According to r2SCAN+SOC, CuZn2Ga [P4/mmm] has a cell volume (Z = 1) of 56.84 Å³.

According to PET-OMat-S (machine-learned potential), Ni₄MnCu₃ [Fmm2] has a cell volume (32 atoms) of 364.1 Å³.

At the LDA level, NaInF4 [R-3m] shows a cell volume (hexagonal axes, Z = 3) of 215.7 Å³.

At the HSE06 level, RbMg2Hg2As3 [Pmmm] shows a cell volume of 213.7 Å³ and a number of atoms in the cell of 8.